Computed values

[PBEsol+SOC] Cd2SSe [P4/mmm], +1.6% uniaxial strain along [001]: min. optical phonon freq. at Γ (imag. as negative) = 36.91 1/cm
[PET-OMAD-S (machine-learned potential)] α-Zr [P6_3/mmc]: min. optical phonon freq. at Γ (imag. as negative) = 66.16 1/cm
[PET-OMAD-S (machine-learned potential)] Al1 N4 Sc1 Y2 [Cmmm]: min. optical phonon freq. at Γ (imag. as negative) = -211.5 1/cm
[MACE-MPA-0 (machine-learned potential)] B2 Ti1 V1 [P4/mmm]: min. optical phonon freq. at Γ (imag. as negative) = 197.5 1/cm
[PET-OMAD-S (machine-learned potential)] HfMoN2 [P-6m2]: min. optical phonon freq. at Γ (imag. as negative) = 124.1 1/cm
[MACE-MPA-0 (machine-learned potential)] Ni1 Pd1 Si4 [P4/mmm]: min. optical phonon freq. at Γ (imag. as negative) = 46.42 1/cm
[r2SCAN] RuIrAgMo [P3m1]: min. optical phonon freq. at Γ (imag. as negative) = 62.94 1/cm
[PBEsol] tetragonal rutile SnO2, -2% biaxial strain in the (001) plane: min. optical phonon freq. at Γ (imag. as negative) = 79.00 1/cm
[PBEsol] delafossite CuAlO2 [R-3m], +1% biaxial strain in the (0001) plane: min. optical phonon freq. at Γ (imag. as negative) = 154.6 1/cm, κl,avg (300 K) = 52.65 W/mK, lattice contribution to the thermal conductivity normal to the c axis at 300 K = 46.06 W/mK, average lattice thermal conductivity of the isotopically pure crystal at 300 K = 53.41 W/mK; vs experiment: unstrained CuAlO2 (delafossite, R-3m): thermal conductivity 3.5 W/(m K) (298 K, bulk material)
[PET-OMat-S (machine-learned potential)] β-LiAg [Pm-3m], +2% biaxial strain in the (110) plane, other dimensions held: min. optical phonon freq. at Γ (imag. as negative) = 277.7 1/cm
[PBE] Al3 As1 P2 [Imm2]: min. optical phonon freq. at Γ (imag. as negative) = 113.0 1/cm
[PBEsol] Li1 N1 O3 [R-3c]: min. optical phonon freq. at Γ (imag. as negative) = 132.4 1/cm, orientationally averaged electronic relative permittivity εr,∞ = 2.714, directionally averaged long-wavelength refractive index = 1.647, signed birefringence (nε − nω) = -0.283; vs experiment: refractive index 1.435 (at 589 nm, along c)
[PBEsol] Ni3 P2 Sn2 [R-3m]: min. optical phonon freq. at Γ (imag. as negative) = 34.11 1/cm
[PBEsol] ordered Ga0.25Al0.75N [P-4m2], +3% uniaxial strain along [001]: min. optical phonon freq. at Γ (imag. as negative) = 177.6 1/cm
[PBEsol] ordered Hf0.25Zr0.75N [P-6m2]: min. optical phonon freq. at Γ (imag. as negative) = 107.7 1/cm, phonon-induced electrical resistivity parallel to the basal plane at 300 K = 27.52 μΩ·cm, phonon-limited resistivity along the c axis at 300 K = 7.379 μΩ·cm, electron-phonon coupling constant λ = 0.354, electron MFP at 300 K = 9.400 nm
[r2SCAN] Cu3Au-type PtCu3: min. optical phonon freq. at Γ (imag. as negative) = 138.7 1/cm